DFT results

| compound | symmetry | case | functional | remark | result |
|---|---|---|---|---|---|
| AlPtO$_{2}$ | R-3m | - | SevenNet-0 (machine-learned potential) | - | lowest optical phonon at the zone centre (negative if imaginary) 106.8 cm⁻¹ |
| Sr2AuIn7 | P4mm | - | DFT (r2SCAN) | - | resistivity times mean free path along worst axis 83.0 ×10⁻¹⁶ Ω m² |
| Pt$_{3}$Rb$_{2}$S$_{4}$ | Fmmm | chlorine dopant on a sulfur site, optimal growth conditions for forming the defect | r2SCAN+rVV10 with HSE06 band edges | - | formation energy with Fermi level at valence band top (charge +1) 1.47 eV; formation energy with Fermi level at valence band top (charge 0) 2.68 eV; formation energy with Fermi level at valence band top (charge -1) 4.04 eV; formation energy with Fermi level at valence band top (charge -2) 6.49 eV |
| Cs$_{2}$NaYCl$_{6}$ (cesium sodium yttrium chloride) | Fm-3m | - | r2SCAN+rVV10 | - | mean Bader basin volume (Cs) 38.5 Å³; mean Bader basin volume (Na) 8.6 Å³; mean Bader basin volume (Y) 13.5 Å³; mean Bader basin volume (Cl) 33.7 Å³ |
| Ti4O5 | I4/m | +1% biaxial strain in the (001) plane | DFT (LDA) | - | density of states within about 0.2 eV of the Fermi level 0.466 states/eV per atom |
| Li$_{3}$Pr$_{2}$B$_{3}$O$_{9}$ | P2$_{1}$/c | - | DFT (r2SCAN) | 4f levels left out | energy above hull 1 meV/atom; density 4.46 g/cm³ |
| Pt5ZnP | P4/mmm | (101) surface, ending in half a plane of Pt over Pt and Pt | DFT (r2SCAN) | - | work function 4.98 eV |
| AlAuS$_{2}$ | R-3m | - | hybrid DFT (HSE06) | - | calculated band gap 2.48 eV |
| AlYBa$_{2}$Se$_{5}$ | P-1 | magnesium dopant on an yttrium site, optimal growth conditions for forming the defect | r2SCAN+rVV10 with HSE06 band edges | - | formation energy with Fermi level at valence band top (charge +1) 0.47 eV; formation energy with Fermi level at valence band top (charge 0) 0.91 eV; formation energy with Fermi level at valence band top (charge -1) 1.43 eV |
| SnLaSe | P4/nmm | - | r2SCAN+rVV10 | - | volume 28.2 Å³ per atom |
| NbScB$_{4}$ | Immm | - | DFT (r2SCAN) | - | elastic constant (C11) 614 GPa; elastic constant (C12) 50.6 GPa; elastic constant (C13) 121 GPa; elastic constant (C22) 632 GPa; elastic constant (C23) 111 GPa; elastic constant (C33) 441 GPa |
| Cd5Hg2S6Se | R3m | - | DFT (r2SCAN) | - | electron effective mass 0.08 electron masses |
| Al$_{2}$Ga$_{2}$GeO$_{8}$ | C2/m | for T = 300 K | DFT (r2SCAN) | - | median free path (heat carriers) 73 nm; median speed (heat carriers) 4.2 km/s; median lifetime (heat carriers) 13 ps |
| GeSeF | C2/m | - | r2SCAN+rVV10 | - | mean Bader charge (Ge) 1.18 e; mean Bader charge (Se) -0.46 e; mean Bader charge (F) -0.72 e |
| SnSr$_{3}$Ge$_{3}$ | Cmcm | 119Sn Mössbauer spectrum | DFT (r2SCAN) | - | isomer shift against CaSnO3 or SnO2 (Sn) 2.20 mm/s; quadrupole splitting (Sn) 2.07 mm/s; field gradient Vzz (Sn) -24.9 ×10²¹ V/m²; field gradient's asymmetry (Sn) 0.19 |
| CsCdBr$_{3}$ (cesium cadmium bromide) | P6$_{3}$/mmc | electrons in the conduction band | HSE06 + SOC | - | Seebeck coefficient at 600 K (doping 1e+18 per cm³) -444 μV/K; Seebeck coefficient at 600 K (doping 1e+19 per cm³) -250 μV/K; Seebeck coefficient at 600 K (doping 1e+20 per cm³) -91 μV/K |
| Gd$_{2}$O$_{2}$Te (gadolinium oxytelluride) | I4/mmm | for T = 600 K | DFT (r2SCAN) | - | frequency below which heat is carried (50%) 91 cm-1; frequency below which heat is carried (90%) 413 cm-1 |
| ZnCu$_{2}$SiTe$_{2}$Se$_{2}$ | Fmm2 | - | DFT (r2SCAN) | - | mean Bader basin volume (Cu) 15.9 Å³; mean Bader basin volume (Zn) 16.2 Å³; mean Bader basin volume (Si) 13.5 Å³; mean Bader basin volume (Te) 34.9 Å³; mean Bader basin volume (Se) 29.6 Å³ |
| chernovite-(Y) (yttrium arsenate) | - | hole-type charge carriers | HSE06 + SOC | - | highest power factor over relaxation time (300 K) 25 ×10¹⁰ W/(m K² s); highest power factor over relaxation time (600 K) 51 ×10¹⁰ W/(m K² s); highest power factor over relaxation time (900 K) 60 ×10¹⁰ W/(m K² s) |
| In$_{4}$Ag$_{4}$S$_{6}$TeSe | P1 | - | optB88-vdW | - | electron effective mass 0.07 electron masses |
| TaMg$_{4}$PN$_{6}$ | Cm | - | DFT (r2SCAN) | - | calculated smallest direct gap 3.119 eV |
| La$_{3}$P$_{2}$Te | P-3m1 | - | r2SCAN+rVV10 | - | states at the Fermi level 0.26 per eV per atom |
| PdAuGe2 | P-3m1 | - | DFT (r2SCAN) | - | interband ε2 (0.5 eV) 49; interband ε2 (0.75 eV) 44; interband ε2 (1 eV) 41; interband ε2 (1.25 eV) 44; interband ε2 (1.5 eV) 30; interband ε2 (2 eV) 20 |
| AlRu$_{3}$Ti$_{2}$ | P4/mmm | - | DFT-PBEsol | - | lowest optical phonon at the zone centre (negative if imaginary) 115.7 cm⁻¹ |